## Zr2CrN3(010) surface (space group Immm), slab thickness = 9.0 Å
MACE-MPA-0 (machine-learned potential) results
surface formation energy: 1.31 J/m²

## Mo0.75W0.25S2 on SnSe2
r2SCAN+rVV10 results
interlayer binding energy per unit area: 15.1 meV/Å^2
interfacial distance: 3.45 Å
interface dipole: 0.0275 eV

## Cr2Br7Cl (space group Cm)
r2SCAN+rVV10 results
remark: doubtful
effective mass of electrons: 1.78 mₑ

## Cu3Ag (space group P-1)
DFT-r2SCAN results
width of the photon-energy range with hyperbolic dispersion: 0.00 eV
average interband contribution to Im(ε) in the 800–2500 nm range: 2.0

## LuCo4Si2 (space group P42/mnm), H interstitial defect (H_{i})
DFT-r2SCAN results
E_bind (single H interstitial): -0.07 eV
volume change on inserting one H atom: 0.9 Å3
change in total magnetic moment of the cell on adding one H atom: -0.98 μB
total moment difference M_tot(host) − M_tot(host + one H atom): 0.98 μB

## Ba2YF7 (space group C2/c)
DFT-r2SCAN results
hole effective mass perpendicular to the ab plane: 3.7 mₑ
effective mass of holes in the b direction: 18 mₑ

## Ba3Ga2ZrO8 (space group P-3m1)
r2SCAN with spin–orbit coupling results
spin-splitting energy ΔE (VB): 0.00 meV
k-linear spin-splitting coefficient of the valence band: 0.00 eV Å
energy separation of the spin-split conduction bands: 0.00 meV
SOC-induced spin-splitting parameter α (conduction band): 0.00 eV Å

## BiSc3(BO3)4 (space group R3)
derived from HSE06, and from the study of self-trapping (r2SCAN, with the carrier's self-interaction removed), with any spin-orbit correction results
calculated Eg (incl. any SOC shift) − small electron polaron level depth: 1.70 eV